DFT results

Calculations on hafnium zirconium oxide (Hf3ZrO8) (P-4m2) with SevenNet-0 (machine-learned potential) yield a cell volume (12 atoms) of 136.6 Å³.
Calculations on intermetallic Fe3Ni (P4/mmm) with r²SCAN yield a volume of the unit cell (4 atoms) of 46.32 Å³.
Calculations on intermetallic VNiGa2 (P4/mmm) with HSE yield a conventional cell volume of 51.33 Å³ and a number of atoms in the cell of 4.
Calculations on zirconium(IV) chloride (P2/c) with revTPSS (remark: it relaxed far from the starting structure) yield a conventional cell volume (Z = 2) of 414.2 Å³.
Calculations on intermetallic YMg2 (Fd-3m) with r²SCAN yield a conventional cell volume (Z = 8) of 624.5 Å³ and a volume per atom of 26.02 Å³.
With PET-OMat-S (machine-learned potential), we obtain for intermetallic W2IrCo (Pmmm) a volume of the unit cell (4 atoms) of 57.08 Å³.
Calculations on MgSnP2C2 (Pmm2) with GGA-PBEsol yield a unit cell volume (6 atoms) of 112.9 Å³.
With GGA-PBEsol, we obtain for Cd3Pb3S5Se (P3m1) a volume of the unit cell of 352.2 Å³, a number of atoms in the cell of 12 and a volume per atom of 29.35 Å³.
With LDA, we obtain for bismuth fluoride (P6_3/mmc) a unit-cell volume of 98.32 Å³ and a number of formula units Z of 2.
With r²SCAN, we obtain for indium gallium phosphide (InGaP2) (Cm) a unit cell volume of 549.3 Å³ and a number of formula units Z of 6.
With r²SCAN, we obtain for intermetallic Pd6AuAg (P4/mmm) a volume of the conventional unit cell (Z = 1) of 123.8 Å³ and a volume per atom of 15.48 Å³.
With r²SCAN+rVV10, we obtain for MgIn2SnN4 (Pmn21) a unit-cell volume of 234.1 Å³ and a number of atoms in the cell of 16.
Calculations on cobalt silver germanide (CoAgGe) (P2_1/c) with r²SCAN yield a cell volume V (Z = 24) of 1068 Å³.
Calculations on HfSnSi2O8 (I-4m2) with MS2 yield a volume of the conventional unit cell (24 atoms) of 255.1 Å³.
Calculations on ZnLa2SiO6 (R-3) with r²SCAN yield a volume of the conventional unit cell (hexagonal axes) of 337.6 Å³, a number of formula units Z of 3 and a volume per atom of 11.25 Å³.
Calculations on AlSb (F-43m) with LDA yield a unit cell volume (Z = 4) of 227.1 Å³ and a volume per atom of 28.38 Å³.